Formula	Symmetry	Functional	Remark	Result
monoclinic K2PtH2F8	P2_1/c	DFT (r2SCAN)	-	cell volume V 366.6 Å³; number of atoms in the cell 26
orthorhombic NdNi4B	Imma	DFT (r2SCAN)	-	cell volume V 906.5 Å³; number of formula units Z 12
tetragonal BaSrZr2O6	P4/mmm	DFT-PBEsol	-	cell volume V 143.7 Å³; number of formula units Z 1
orthorhombic GeTiO4	Cmmm	SevenNet-0 (machine-learned potential)	-	cell volume V (12 atoms) 123.0 Å³
orthorhombic V6MnCo	Cmmm	r2SCAN+rVV10	-	cell volume V (Z = 6) 582.4 Å³; volume per atom 12.13 Å³
TlHgInCl6	P312	SevenNet-l3i5 (machine-learned potential)	-	cell volume V 287.8 Å³; number of atoms in the cell 9
trigonal Pt4Au2Se3S3	P3m1	DFT-PBEsol	-	cell volume V (12 atoms) 221.3 Å³
orthorhombic KLi2P	Pmmn	PBEsol+D3	-	cell volume V (Z = 2) 164.7 Å³
C2H3As	Cmc21	DFT (LDA)	doubtful: it relaxed to a cell whose proportions differ from the given one's by over 8%	cell volume V (24 atoms) 279.5 Å³
HgCrF6	R-3	r2SCAN+rVV10	-	cell volume V (hexagonal axes, Z = 3) 310.6 Å³
cubic Sb2Si3S6	I-43m	r2SCAN+rVV10	-	cell volume V 1060 Å³; number of formula units Z 4; volume per atom 24.10 Å³
monoclinic Li8HgCd3Cl16	Pm	r2SCAN+rVV10	-	cell volume V 578.8 Å³; number of formula units Z 1
monoclinic Ge2Sb2Se5	Cm	DFT-PBEsol	-	cell volume V (Z = 2) 451.0 Å³
orthorhombic CaLaGa4	Imm2	r2SCAN+SOC	-	cell volume V (Z = 2) 265.3 Å³
tetragonal SnGe5	P-4m2	DFT-PBEsol	-	cell volume V 296.7 Å³; number of atoms in the cell 12; volume per atom 24.72 Å³
monoclinic GaAl2N3	C2/m	DFT (r2SCAN)	-	cell volume V 207.0 Å³; number of formula units Z 4
rhombohedral NbMo2C2	R-3m	hybrid DFT (HSE06)	-	cell volume V (hexagonal axes) 176.4 Å³; number of formula units Z 3
tetragonal Nb2MoRu4Ag	P4/mmm	DFT-PBEsol	-	cell volume V 120.2 Å³; number of atoms in the cell 8; volume per atom 15.02 Å³
fcc titanium	-	DFT-PBE	-	cell volume V 69.55 Å³; number of atoms in the cell 4; volume per atom 17.39 Å³
tetragonal Hf4WN4	I4/m	BEEF-vdW	-	cell volume V 223.2 Å³; number of atoms in the cell 18; volume per atom 12.40 Å³
cubic barium titanium oxide	Pm-3m	DFT-PBE	-	cell volume V 65.42 Å³; number of atoms in the cell 5
hexagonal-diamond Ge	P63/mmc	GFN1-xTB (tight binding)	-	cell volume V 97.37 Å³; number of atoms in the cell 4
monoclinic Sm2Co18Si4C3	C2/m	DFT-PBE	-	cell volume V (54 atoms) 623.7 Å³
tetragonal WAs2 (tungsten diarsenide)	I4/mcm	SCAN	-	cell volume V (Z = 4) 197.3 Å³; volume per atom 16.44 Å³
rhombohedral Rb4KH5	R-3m	SevenNet-0 (machine-learned potential)	-	cell volume V (hexagonal axes) 814.2 Å³; number of formula units Z 3
monoclinic AgSe	C2/m	r2SCAN+rVV10	-	cell volume V (Z = 4) 169.9 Å³; volume per atom 21.23 Å³
orthorhombic Mg4InPSe4	Pmc2_1	r2SCAN+rVV10	-	cell volume V (40 atoms) 1039 Å³; volume per atom 25.97 Å³
monoclinic CaBiO2Cl	P2_1/m	r2SCAN+rVV10	-	cell volume V 194.0 Å³; number of formula units Z 2
tetragonal Ti4AgZn	P4/mmm	r2SCAN+D3(BJ)	-	cell volume V 97.31 Å³; number of formula units Z 1
trigonal La2S2Te	P-3m1	r2SCAN+D3(BJ)+SOC	-	cell volume V 150.2 Å³; number of formula units Z 1
triclinic Na4Bi2HgO8	P-1	DFT (r2SCAN)	-	cell volume V 216.9 Å³; number of atoms in the cell 15
monoclinic GeSSe	C2/m	rev-vdW-DF2	-	cell volume V 262.2 Å³; number of formula units Z 4; volume per atom 21.85 Å³